Calculated properties

LaMg8 in I4/mmm; r2SCAN meta-GGA; states at the Fermi level per eV per atom of its element (La 5d): 0.90; states at the Fermi level per eV per atom of its element (La 4f): 0.057
Hf2Ni2AlAs in I-42d, +2% strain along [001], no Poisson relaxation; r2SCAN meta-GGA; energy relative to the unstrained cell: 5.023 meV/atom; uniaxial stress, positive in tension: 4.702 GPa
CaNiIrGa2 in I-4m2; r2SCAN meta-GGA; energy of formation: -0.56 eV per atom
Mg6Ag10Ga in P-31m; r2SCAN meta-GGA; states at the Fermi level: 0.31 per eV per atom
SrLaZnRuO6 in Pc; r2SCAN meta-GGA; elastic constant (C44): 77.9 GPa; elastic constant (C55): 74.7 GPa; elastic constant (C66): 51.9 GPa; elastic constant (C15): -4.8 GPa; elastic constant (C25): -0.1 GPa; elastic constant (C35): 1.6 GPa
Sr4IrO6 in R-3c, neutral O vacancy, O-rich; r2SCAN meta-GGA; unrelaxed formation energy: 4.84 eV; change of net moment: 0.0 μB
M-type LuTaO4 in C2/c, Mg on Lu's site; r2SCAN with HSE06 band edges; unpaired electrons (charge +2): 1; unpaired electrons (charge +1): 0.00; unpaired electrons (charge 0): 1; unpaired electrons (charge -1): 0.00
CdZnSe2 in P-4m2; r2SCAN meta-GGA; energy of formation: -0.79 eV per atom
Bi2PuO6 in Immm; r2SCAN meta-GGA; magnetisation: 0.22 T; spin polarisation at Fermi level: 30 %
dehydroxylated pyrophyllite (Al2Si4O11) in P-1, Ti on Al's site; r2SCAN+rVV10 with HSE06 band edges; unpaired electrons (charge +1): 0.00; unpaired electrons (charge 0): 1
Ag3Cl4F in Cc; r2SCAN+rVV10; field gradient Vzz (F): -10.3 ×10²¹ V/m²; field gradient's asymmetry (F): 0.50
K3LiAuO4 in C2/c; r2SCAN meta-GGA; resistivity times mean free path along worst axis: 138 ×10⁻¹⁶ Ω m²; spin polarisation of current: -100 %